DFT results

Task: estimate the PET-MAD-S 1.6 (machine-learned potential) result for In2Al2N3As [Pm].
Answer: lowest zone-centre optic mode frequency (negative when imaginary) 67.86 1/cm

Task: estimate the PET-OMAD-S (machine-learned potential) result for Cd2Hg2Se3Te [R3m].
Answer: lowest zone-centre optic mode frequency (negative when imaginary) 17.98 1/cm

Q: What does PBEsol give for the calcium gold nitride CaAuN [P4$_2$/mmc]?
A: The lowest zone-centre optic mode frequency (negative when imaginary) is -222.2 1/cm.

Task: estimate the PET-OMat-S (machine-learned potential) result for the titanium niobium nitride Ti$_2$NbN$_3$ [Immm].
Answer: lowest zone-centre optic mode frequency (negative when imaginary) 91.95 1/cm

Task: estimate the PET-OMat-S (machine-learned potential) result for Sr2Ag [Pnnm].
Answer: lowest zone-centre optic mode frequency (negative when imaginary) 42.30 1/cm

Q: What does HSE06 give for intermetallic CdYSn$_2$ [P4/mmm]?
A: The lowest zone-centre optic mode frequency (negative when imaginary) is 79.58 1/cm.

Q: What does r2SCAN+D3(BJ) give for CsTiO$_6$Br [P312]?
A: The lowest zone-centre optic mode frequency (negative when imaginary) is 59.63 1/cm, the average high-frequency dielectric constant is 3.696 and the directionally averaged long-wavelength refractive index is 1.923.

Q: What does PBEsol give for Zn2Cu2LaMg [P-3m1, #164] (lattice fixed to that of MgLaAu2Zn2)?
A: The lowest zone-centre optic mode frequency (negative when imaginary) is 72.11 1/cm.

Task: estimate the rVV10 result for Sn$_2$PdTeS$_4$Se [P1].
Answer: lowest zone-centre optic mode frequency (negative when imaginary) 57.84 1/cm

Task: estimate the PBEsol result for Ag1 Cl6 Ir1 K2 [P-3m1, no. 164].
Answer: lowest zone-centre optic mode frequency (negative when imaginary) -29.20 1/cm, average high-frequency dielectric constant 3.184 and directionally averaged long-wavelength refractive index 1.784

Q: What does PBEsol give for CsBrF2 [Pnnm] (+1.5% biaxial strain in the (010) plane, other dimensions held)?
A: The lowest zone-centre optic mode frequency (negative when imaginary) is 25.59 1/cm, the average high-frequency dielectric constant is 2.333 and the directionally averaged long-wavelength refractive index is 1.527.

Task: estimate the PET-MAD-S 1.6 (machine-learned potential) result for HgCd$_2$S$_2$Te [P3m1].
Answer: lowest zone-centre optic mode frequency (negative when imaginary) 16.48 1/cm

Task: estimate the PET-OMAD-S (machine-learned potential) result for intermetallic Hf$_2$PdPt$_3$ [P4mm].
Answer: lowest zone-centre optic mode frequency (negative when imaginary) 68.05 1/cm

Q: What does HSE06 give for intermetallic WNi$_3$Zn$_2$ [P4/mmm]?
A: The lowest zone-centre optic mode frequency (negative when imaginary) is 92.09 1/cm.

Q: What does GFN1-xTB (tight binding) give for Sn$_3$Ge$_4$C [P3m1] (at 3 GPa)?
A: The lowest zone-centre optic mode frequency (negative when imaginary) is -35.61 1/cm.

Q: What does r²SCAN give for NaPS2 [C2/c] (on the lattice of NaAsS2)?
A: The lowest zone-centre optic mode frequency (negative when imaginary) is -152.8 1/cm.

Q: What does r²SCAN give for Mg$_2$La$_2$CuAgP$_4$ [Cm]?
A: The lowest zone-centre optic mode frequency (negative when imaginary) is 72.95 1/cm.

Task: estimate the PET-OMAD-S+D3(BJ) (machine-learned potential) result for Ca4P2ClBr [P2/m].
Answer: lowest zone-centre optic mode frequency (negative when imaginary) 82.00 1/cm

Q: What does EAM (force field) give for TiAg [Pmma] (-1.2% biaxial strain in the (010) plane)?
A: The lowest zone-centre optic mode frequency (negative when imaginary) is 70.77 1/cm.

Q: What does EAM (force field) give for intermetallic TiNiPd$_2$ [P4/mmm] (at 3 GPa)?
A: The lowest zone-centre optic mode frequency (negative when imaginary) is 124.7 1/cm.

Task: estimate the PET-OMat-S (machine-learned potential) result for HgZn$_2$CdSSe$_3$ [Cm] (+1.5% (001) biaxial strain).
Answer: lowest zone-centre optic mode frequency (negative when imaginary) 29.57 1/cm

Q: What does PBEsol give for intermetallic TaNbRu [I4mm]?
A: The lowest zone-centre optic mode frequency (negative when imaginary) is 140.3 1/cm.

Q: What does r²SCAN give for Ba4N2HBr [R-3m] (+0.75% biaxial strain in the (0001) plane)?
A: The lowest zone-centre optic mode frequency (negative when imaginary) is 25.18 1/cm, the average high-frequency dielectric constant is 5.402 and the directionally averaged long-wavelength refractive index is 2.324.

Task: estimate the optB88-vdW result for hexagonal close-packed Ta (remark: doubtful).
Answer: lowest zone-centre optic mode frequency (negative when imaginary) -64.03 1/cm

Task: estimate the r2SCAN+D3(BJ) result for CdI2-type HfS$_2$.
Answer: lowest zone-centre optic mode frequency (negative when imaginary) 157.9 1/cm, directionally averaged lattice thermal conductivity κ$_L$ at 300 K 13.67 W/(m·K), in-plane (⊥ c) lattice thermal conductivity at 300 K 19.09 W/(m·K), phonon thermal conductivity along the c-axis at 300 K 2.832 W/(m·K) and orientation-averaged phonon thermal conductivity at 300 K for isotopically pure material 13.77 W/(m·K)

Task: estimate the PBEsol result for the silver thallium bismuth chloride Ag$_2$TlBiCl$_6$ [R3] (+2% (0001) biaxial strain).
Answer: lowest zone-centre optic mode frequency (negative when imaginary) 33.53 1/cm, average high-frequency dielectric constant 4.524, directionally averaged long-wavelength refractive index 2.127 and birefringence Δn (n$_e$ − n$_o$) -0.079

Task: estimate the SevenNet-0 (machine-learned potential) result for PbGeSTe [Cm] (remark: doubtful: it relaxed to a cell whose proportions differ from the given one's by over 8%).
Answer: lowest zone-centre optic mode frequency (negative when imaginary) 26.12 1/cm

Q: What does r2SCAN+D4 give for wurtzite ZnSe [P6$_3$mc] (-4.5% (10$\bar{1}$0) biaxial strain)?
A: The lowest zone-centre optic mode frequency (negative when imaginary) is 44.28 1/cm, the average high-frequency dielectric constant is 6.335 and the directionally averaged long-wavelength refractive index is 2.517.
Experiment gives unstrained ZnSe (F-43m) an electronic permittivity of 5.7 and a refractive index of 2.62 (average index, visible).

Task: estimate the r2SCAN+D3(BJ) result for Ta2NbTiS8 [Pmm2].
Answer: lowest zone-centre optic mode frequency (negative when imaginary) 23.29 1/cm

Q: What does GFN1-xTB (tight binding) give for the gallium aluminum phosphide GaAlP$_2$ [R3m]?
A: The lowest zone-centre optic mode frequency (negative when imaginary) is 82.43 1/cm.

Q: What does r²SCAN give for the barium platinum tungsten oxide BaPtWO$_6$ [P312]?
A: The lowest zone-centre optic mode frequency (negative when imaginary) is 81.58 1/cm, the average high-frequency dielectric constant is 4.716, the directionally averaged long-wavelength refractive index is 2.172 and the birefringence Δn (n$_e$ − n$_o$) is -0.512.

Task: estimate the PET-MAD-S 1.6 (machine-learned potential) result for intermetallic Ta$_2$W$_4$Ti [R$\bar{3}$m].
Answer: lowest zone-centre optic mode frequency (negative when imaginary) 103.5 1/cm